First-principles data

With r2SCAN, we obtain for Nb3NiMo4 (#123) a lowest optical phonon frequency at Γ (imaginary shown as negative) of 60.57 cm-1.

With r2SCAN, we obtain for V6Mo3ZnRu2 (#71) a lowest optical phonon frequency at Γ (imaginary shown as negative) of 139.4 cm-1.

Calculations on TiTaAl2 (P2/m) with PBEsol yield a lowest optical phonon frequency at Γ (imaginary shown as negative) of 90.33 cm-1.

Calculations on FrBe2BO3F2 (#155) with r2SCAN+D3(BJ) yield a lowest optical phonon frequency at Γ (imaginary shown as negative) of 64.12 cm-1, a ⟨ε_∞⟩ of 2.324, a static refractive index n(0) averaged over directions of 1.524 and a birefringence n_∥ − n_⊥ relative to the optic axis of -0.056.

Calculations on Mg3WP3 (#63) with PET-MAD-S 1.6 (machine-learned potential) yield a lowest optical phonon frequency at Γ (imaginary shown as negative) of -66.57 cm-1.

With optPBE-vdW, we obtain for LaCuN (#129) a lowest optical phonon frequency at Γ (imaginary shown as negative) of 40.58 cm-1.

With r2SCAN, we obtain for BaPdO3 (C2/m) a lowest optical phonon frequency at Γ (imaginary shown as negative) of 46.71 cm-1, a ⟨ε_∞⟩ of 5.364 and a static refractive index n(0) averaged over directions of 2.316.

With HSE06, we obtain for TaAu (#67) (pressurized to 20 GPa) a lowest optical phonon frequency at Γ (imaginary shown as negative) of 56.89 cm-1.

With HSE06, we obtain for La2InTe (#63) a lowest optical phonon frequency at Γ (imaginary shown as negative) of 37.74 cm-1.

With r2SCAN, we obtain for Sc8Zr2MgZn (I4/mmm) a lowest optical phonon frequency at Γ (imaginary shown as negative) of 80.94 cm-1.

Calculations on Rb2ScGaBr6 (#148) with PBEsol yield a lowest optical phonon frequency at Γ (imaginary shown as negative) of 10.38 cm-1, a ⟨ε_∞⟩ of 4.106, a static refractive index n(0) averaged over directions of 2.026 and a birefringence n_∥ − n_⊥ relative to the optic axis of -0.032.

Calculations on TaCr2Ga (#123) with PET-OMat-S (machine-learned potential) yield a lowest optical phonon frequency at Γ (imaginary shown as negative) of 142.9 cm-1.

With HSE06, we obtain for YRhCuZn (#216) a lowest optical phonon frequency at Γ (imaginary shown as negative) of 87.13 cm-1.

With MACE-MPA-0 (machine-learned potential), we obtain for Co2PdNi6 (C2/m) a lowest optical phonon frequency at Γ (imaginary shown as negative) of 116.4 cm-1.

With HSE12s, we obtain for Sc2CrAuC (P4/mmm) (at 4 GPa) a lowest optical phonon frequency at Γ (imaginary shown as negative) of 86.98 cm-1.

Calculations on YNiSiN (#129) with SevenNet-l3i5 (machine-learned potential) yield a lowest optical phonon frequency at Γ (imaginary shown as negative) of 94.87 cm-1.

Calculations on BaSrCdMoO6 (#216) (cell parameters taken from BaSrZnMoO6) with r2SCAN yield a lowest optical phonon frequency at Γ (imaginary shown as negative) of -187.8 cm-1, a ⟨ε_∞⟩ of 4.718, a static refractive index n(0) averaged over directions of 2.172 and a birefringence n_∥ − n_⊥ relative to the optic axis of 0.000.

Calculations on cubic TiC (+2% uniaxial deformation along [111]) with LDA yield a lowest optical phonon frequency at Γ (imaginary shown as negative) of 534.5 cm-1.

With PBEsol, we obtain for Ti3Si (#139) a lowest optical phonon frequency at Γ (imaginary shown as negative) of 178.8 cm-1, a phonon-limited basal-plane resistivity at 300 K of 42.64 micro-ohm cm, a phonon resistivity ρ_ph parallel to c at T = 300 K of 60.22 micro-ohm cm, an EPC constant λ of 0.532 and a mean free path of electrons at 300 K of 2.805 nm.

Calculations on C7H8Se (#4) (pressurized to 2 GPa) with r2SCAN+D3(BJ) yield a lowest optical phonon frequency at Γ (imaginary shown as negative) of 45.45 cm-1.

With PET-OMat-S (machine-learned potential), we obtain for Zn2GeS4 (#121) a lowest optical phonon frequency at Γ (imaginary shown as negative) of 95.75 cm-1.

Calculations on TaCo3 (#59) with EAM (force field) yield a lowest optical phonon frequency at Γ (imaginary shown as negative) of 108.8 cm-1.

With r2SCAN, we obtain for CaMg2S3 (#164) a lowest optical phonon frequency at Γ (imaginary shown as negative) of 129.8 cm-1, an average κ_L at 300 K of 8.595 W/m·K, a lattice contribution to the thermal conductivity normal to the c axis at 300 K of 8.384 W/m·K, a phonon thermal conductivity along the c-axis at 300 K of 9.016 W/m·K and an isotropic average of the lattice thermal conductivity tensor at 300 K in the absence of isotopic disorder of 8.902 W/m·K.

Calculations on Ag2HgSnS4 (#121) with PET-MAD-S 1.6 (machine-learned potential) yield a lowest optical phonon frequency at Γ (imaginary shown as negative) of 22.37 cm-1.